We ran PET-OMAD-S (machine-learned potential) on ZrTiZn10 (space group C2/m) and found that its unit-cell volume is 354.8 Å³ and its number of formula units Z is 2. When CaCu5-type LaNi5 (space group P6/mmm) is calculated with CHGNet 0.3.0 (machine-learned potential), the cell volume V is 85.20 Å³, the number of formula units Z is 1 and the volume per atom is 14.20 Å³.